r²SCAN gives CaYAg₂ intermetallic (space group P4/mmm, #123) an electric field gradient V_zz at Ca of -1.03 ×10²¹ V/m², a η_Q(Ca) of 0.00, an unsigned quadrupole coupling constant (QCC) of Ca of 1.01 MHz, a highest ν_NQR(Ca) of 0.217 MHz, an electric field gradient V_zz at Y of 0.64 ×10²¹ V/m² and a η_Q(Y) of 0.00.
r²SCAN predicts that the magnesium mercury selenide Mg₃HgSe₄ (space group P4̄3m, #215) has an incompressibility of 49 GPa.
r²SCAN gives the vanadium nickel germanide V₁₂NiGe₃ (space group Pmmm, #47) a V/N of 13.1 Å3/atom.
r²SCAN with spin–orbit coupling predicts that the manganese nickel zinc nitride Mn₂NiZnN (space group P4/mmm, #123) has a magnetocrystalline anisotropy constant of 1.23 MJ/m³ and an E_MCA of 0.22 meV per magnetic atom.
r²SCAN predicts that Sr3CaPd (space group Cm) has an incompressibility of 17 GPa.
r²SCAN gives Li4Tb3SbS8 (space group R-3m) an E_form of -1.77 eV per atom.
r²SCAN gives lithium zinc silicate (space group P2₁/c, #14) a DOS effective mass m_d* of the conduction band of 0.48 m_0, an effective density of states in the conduction band at 300 K of 8.3e+18 cm⁻³, an energy separation between the two lowest conduction bands of 1.36 eV, a m_h* of 5.5 m_0, a m_h* (DOS) of 14 m_0 and an effective density of states in the valence band at 300 K of 1.3e+21 cm⁻³.
r²SCAN+rVV10 gives Ge1 Se3 Te1 Zr1 (space group Cmc2₁, #36) (at T = 300 K) a median group speed of heat-carrying modes in the direction of poorest heat conduction of 1.3 km/s and a median relaxation time τ of the heat carriers in the most thermally resistive direction of 71 ps.